Computed values

r2SCAN meta-GGA predicts that CoSrGe₂ (space group Cmcm) has a unit cell volume of 315.4 Å³ and a number of atoms in the cell of 16.